Crystal  Space group  Method  Result
La₄SbPTe₂  P2/m  r2SCAN+rVV10  energy above the convex hull 22 meV atom⁻¹; cohesive energy (E_coh) 5.33 eV atom⁻¹; electronic density of states at the Fermi level N(E_F) 0.47 per eV per atom; Sommerfeld parameter γ from the bare DOS at E_F 8.80 mJ/(mol K²); density ρ 6.16 g/cm^3; ΔE_f with SOC -1.795 eV atom⁻¹
Ca3Sc2TaN6  C2/m  r²SCAN  energy above the convex hull 70 meV atom⁻¹; cohesive energy (E_coh) 5.80 eV atom⁻¹; electronic density of states at the Fermi level N(E_F) 0.39 per eV per atom; Sommerfeld parameter γ from the bare DOS at E_F 10.9 mJ/(mol K²); density ρ 5.20 g/cm^3; ΔE_f with SOC -1.551 eV atom⁻¹
Cu2In3  P-3m1  r²SCAN  energy above the convex hull 85 meV atom⁻¹; cohesive energy (E_coh) 2.98 eV atom⁻¹; electronic density of states at the Fermi level N(E_F) 0.35 per eV per atom; Sommerfeld parameter γ from the bare DOS at E_F 4.15 mJ/(mol K²); density ρ 8.13 g/cm^3
Ca₂PdPt₂  Immm  r²SCAN  energy above the convex hull 3 meV atom⁻¹; cohesive energy (E_coh) 4.84 eV atom⁻¹; electronic density of states at the Fermi level N(E_F) 0.36 per eV per atom; Sommerfeld parameter γ from the bare DOS at E_F 4.25 mJ/(mol K²); density ρ 9.18 g/cm^3; ΔE_f with SOC -0.884 eV atom⁻¹
RhCu5Al6  Cmmm  r²SCAN  energy above the convex hull 18 meV atom⁻¹; cohesive energy (E_coh) 4.26 eV atom⁻¹; electronic density of states at the Fermi level N(E_F) 0.18 per eV per atom; Sommerfeld parameter γ from the bare DOS at E_F 5.0 mJ/(mol K²); density ρ 6.23 g/cm^3
Sc2Mg  P-3m1  r²SCAN  energy above the convex hull 36 meV atom⁻¹; cohesive energy (E_coh) 3.25 eV atom⁻¹; electronic density of states at the Fermi level N(E_F) 0.56 per eV per atom; Sommerfeld parameter γ from the bare DOS at E_F 3.93 mJ/(mol K²); density ρ 2.59 g/cm^3
Nb₅W₂Mo₅  C2/m  r²SCAN  energy above the convex hull 45 meV atom⁻¹; cohesive energy (E_coh) 6.43 eV atom⁻¹; electronic density of states at the Fermi level N(E_F) 0.51 per eV per atom; Sommerfeld parameter γ from the bare DOS at E_F 14.5 mJ/(mol K²); density ρ 10.98 g/cm^3; ΔE_f with SOC -0.072 eV atom⁻¹
HgAlTe₂  I4/mcm  r2SCAN+rVV10  energy above the convex hull 90 meV atom⁻¹; cohesive energy (E_coh) 2.68 eV atom⁻¹; electronic density of states at the Fermi level N(E_F) 0.27 per eV per atom; Sommerfeld parameter γ from the bare DOS at E_F 2.52 mJ/(mol K²); density ρ 6.74 g/cm^3; ΔE_f with SOC -0.295 eV atom⁻¹
ZrSnPo  P4/nmm  r2SCAN+rVV10  energy above the convex hull 0.0 meV atom⁻¹; cohesive energy (E_coh) 4.60 eV atom⁻¹; electronic density of states at the Fermi level N(E_F) 0.18 per eV per atom; Sommerfeld parameter γ from the bare DOS at E_F 1.29 mJ/(mol K²); density ρ 9.09 g/cm^3; ΔE_f with SOC -0.578 eV atom⁻¹
WC-type ZrSe  -  r²SCAN  energy above the convex hull 0.0 meV atom⁻¹; cohesive energy (E_coh) 5.66 eV atom⁻¹; electronic density of states at the Fermi level N(E_F) 0.08 per eV per atom; Sommerfeld parameter γ from the bare DOS at E_F 0.38 mJ/(mol K²); density ρ 7.02 g/cm^3
MgMn₃Ru₃P₄  P6̄m2  r²SCAN  energy above the convex hull 21 meV atom⁻¹; cohesive energy (E_coh) 4.66 eV atom⁻¹; electronic density of states at the Fermi level N(E_F) 0.51 per eV per atom; Sommerfeld parameter γ from the bare DOS at E_F 13.2 mJ/(mol K²); density ρ 6.88 g/cm^3
TiMoS3  P21/m  r²SCAN  energy above the convex hull 30 meV atom⁻¹; cohesive energy (E_coh) 5.07 eV atom⁻¹; electronic density of states at the Fermi level N(E_F) 0.35 per eV per atom; Sommerfeld parameter γ from the bare DOS at E_F 4.20 mJ/(mol K²); density ρ 4.70 g/cm^3
NiInGa₂  Cmcm  r²SCAN  energy above the convex hull 102 meV atom⁻¹; cohesive energy (E_coh) 3.36 eV atom⁻¹; electronic density of states at the Fermi level N(E_F) 0.27 per eV per atom; Sommerfeld parameter γ from the bare DOS at E_F 2.52 mJ/(mol K²); density ρ 7.99 g/cm^3
Ta₃Mo  P4/nmm  r²SCAN  energy above the convex hull 15 meV atom⁻¹; cohesive energy (E_coh) 7.48 eV atom⁻¹; electronic density of states at the Fermi level N(E_F) 1.09 per eV per atom; Sommerfeld parameter γ from the bare DOS at E_F 10.24 mJ/(mol K²); density ρ 15.3 g/cm^3; ΔE_f with SOC -0.115 eV atom⁻¹
Sc5Ir2Sn4  Pbam  r²SCAN  energy above the convex hull 8 meV atom⁻¹; cohesive energy (E_coh) 5.12 eV atom⁻¹; electronic density of states at the Fermi level N(E_F) 0.42 per eV per atom; Sommerfeld parameter γ from the bare DOS at E_F 10.9 mJ/(mol K²); density ρ 7.98 g/cm^3; ΔE_f with SOC -0.804 eV atom⁻¹
Sr₃Au₄Sn₇  C2/m  r²SCAN  energy above the convex hull 27 meV atom⁻¹; cohesive energy (E_coh) 3.52 eV atom⁻¹; electronic density of states at the Fermi level N(E_F) 0.36 per eV per atom; Sommerfeld parameter γ from the bare DOS at E_F 11.8 mJ/(mol K²); density ρ 8.68 g/cm^3; ΔE_f with SOC -0.538 eV atom⁻¹
TaRu3Ga2  P4/mmm  r²SCAN  energy above the convex hull 66 meV atom⁻¹; cohesive energy (E_coh) 5.92 eV atom⁻¹; electronic density of states at the Fermi level N(E_F) 0.29 per eV per atom; Sommerfeld parameter γ from the bare DOS at E_F 4.02 mJ/(mol K²); density ρ 12.08 g/cm^3; ΔE_f with SOC -0.498 eV atom⁻¹
Cu6AuZn5  Immm  r²SCAN  energy above the convex hull 13 meV atom⁻¹; cohesive energy (E_coh) 2.95 eV atom⁻¹; electronic density of states at the Fermi level N(E_F) 0.26 per eV per atom; Sommerfeld parameter γ from the bare DOS at E_F 7.2 mJ/(mol K²); density ρ 9.78 g/cm^3; ΔE_f with SOC -0.110 eV atom⁻¹
Mg₃AuZn₂  P4/mmm  r²SCAN  energy above the convex hull 81 meV atom⁻¹; cohesive energy (E_coh) 2.17 eV atom⁻¹; electronic density of states at the Fermi level N(E_F) 0.29 per eV per atom; Sommerfeld parameter γ from the bare DOS at E_F 4.08 mJ/(mol K²); density ρ 6.37 g/cm^3; ΔE_f with SOC -0.262 eV atom⁻¹
Mn₃Pd₁₂As  P4/mmm  r²SCAN  energy above the convex hull 57 meV atom⁻¹; cohesive energy (E_coh) 4.18 eV atom⁻¹; electronic density of states at the Fermi level N(E_F) 0.64 per eV per atom; Sommerfeld parameter γ from the bare DOS at E_F 24.2 mJ/(mol K²); density ρ 10.57 g/cm^3
EuCu2Ga3  P6/mmm  r²SCAN  energy above the convex hull 20 meV atom⁻¹; cohesive energy (E_coh) 3.47 eV atom⁻¹; electronic density of states at the Fermi level N(E_F) 0.39 per eV per atom; Sommerfeld parameter γ from the bare DOS at E_F 5.46 mJ/(mol K²); density ρ 7.99 g/cm^3
BaSi₃  P6₃/mmc  r²SCAN  energy above the convex hull 116 meV atom⁻¹; cohesive energy (E_coh) 4.24 eV atom⁻¹; electronic density of states at the Fermi level N(E_F) 0.34 per eV per atom; Sommerfeld parameter γ from the bare DOS at E_F 3.20 mJ/(mol K²); density ρ 3.92 g/cm^3
Sc₃PtZn  Cmcm  r²SCAN  energy above the convex hull 88 meV atom⁻¹; cohesive energy (E_coh) 4.55 eV atom⁻¹; electronic density of states at the Fermi level N(E_F) 0.64 per eV per atom; Sommerfeld parameter γ from the bare DOS at E_F 7.60 mJ/(mol K²); density ρ 6.80 g/cm^3; ΔE_f with SOC -0.699 eV atom⁻¹
ScRhCuZn  F4̄3m  r²SCAN  energy above the convex hull 107 meV atom⁻¹; cohesive energy (E_coh) 4.21 eV atom⁻¹; electronic density of states at the Fermi level N(E_F) 0.57 per eV per atom; Sommerfeld parameter γ from the bare DOS at E_F 5.36 mJ/(mol K²); density ρ 7.80 g/cm^3